| crystal | symmetry | functional | result |
|---|---|---|---|
| Ag5Ga2Sn2 | P-1, #2 | r²SCAN | resistivity–mean free path product along the worst axis 22.6 ×10⁻¹⁶ Ω m² |
| Ba2Pd4AuIn3 | P-4m2, #115 | r²SCAN | resistivity–mean free path product along the worst axis 31.1 ×10⁻¹⁶ Ω m² |
| MnNi8Al2 | C2/m | r²SCAN | resistivity–mean free path product along the worst axis 12.9 ×10⁻¹⁶ Ω m²; current spin polarisation P 73 % |
| TaW2MnB4 | Pmm2, #25 | r²SCAN | resistivity–mean free path product along the worst axis 15.5 ×10⁻¹⁶ Ω m²; current spin polarisation P -5 % |
| NiCu5Al2 | P4/mmm, #123 | r²SCAN | resistivity–mean free path product along the worst axis 9.01 ×10⁻¹⁶ Ω m² |
| Sr3IrGa3 | C2/m | r²SCAN | resistivity–mean free path product along the worst axis 79.4 ×10⁻¹⁶ Ω m² |
| Ba2RhAgIn6 | P-3m1, #164 | r²SCAN | resistivity–mean free path product along the worst axis 23.0 ×10⁻¹⁶ Ω m² |
| HfNiPd | Amm2 | r²SCAN | resistivity–mean free path product along the worst axis 57.6 ×10⁻¹⁶ Ω m² |
| SrNi4P3 | P4/mmm, #123 | r²SCAN | resistivity–mean free path product along the worst axis 52.8 ×10⁻¹⁶ Ω m² |
| Mn2CoB2 | P4/mbm, #127 | r²SCAN | resistivity–mean free path product along the worst axis 17.9 ×10⁻¹⁶ Ω m²; current spin polarisation P 49 % |
| Sr2AgSn2 | C2/m, #12 | r²SCAN | resistivity–mean free path product along the worst axis 64.1 ×10⁻¹⁶ Ω m² |
| Ca2Cu2Al | C2/c, #15 | r²SCAN | resistivity–mean free path product along the worst axis 23.6 ×10⁻¹⁶ Ω m² |
| Sc6C2OS3 | C2/m, #12 | r²SCAN | resistivity–mean free path product along the worst axis 23.6 ×10⁻¹⁶ Ω m² |
| SrIrAgGe | P4/nmm | r²SCAN | resistivity–mean free path product along the worst axis 27.1 ×10⁻¹⁶ Ω m² |
| YPt8Ag3 | R3m, #160 | r²SCAN | resistivity–mean free path product along the worst axis 14.3 ×10⁻¹⁶ Ω m² |
| Ni15CuAl4 | P4/mmm, #123 | r²SCAN | resistivity–mean free path product along the worst axis 19.7 ×10⁻¹⁶ Ω m²; current spin polarisation P 20 % |
| Sc2InAl | P4/mmm | r²SCAN | resistivity–mean free path product along the worst axis 18.7 ×10⁻¹⁶ Ω m² |
| FeNi3Pt4 | I4/mmm, #139 | r²SCAN | resistivity–mean free path product along the worst axis 11.4 ×10⁻¹⁶ Ω m²; current spin polarisation P 52 % |
| Y2Pd3ZnGa4 | P-4m2, #115 | r²SCAN | resistivity–mean free path product along the worst axis 26.0 ×10⁻¹⁶ Ω m² |
| VPt6Au | P4/mmm, #123 | r²SCAN | resistivity–mean free path product along the worst axis 16.8 ×10⁻¹⁶ Ω m² |
| BaNi2Zn3 | Cmcm | r²SCAN | resistivity–mean free path product along the worst axis 21.2 ×10⁻¹⁶ Ω m² |
| Mn5Si3 | I4/mcm, #140 | r²SCAN | resistivity–mean free path product along the worst axis 36.5 ×10⁻¹⁶ Ω m²; current spin polarisation P 12 % |
| Ta2CTe2 | R-3m, #166 | r2SCAN+rVV10 | resistivity–mean free path product along the worst axis 426 ×10⁻¹⁶ Ω m² |
| Sr2PtBiN | P4/mmm, #123 | r2SCAN+rVV10 | resistivity–mean free path product along the worst axis 187 ×10⁻¹⁶ Ω m² |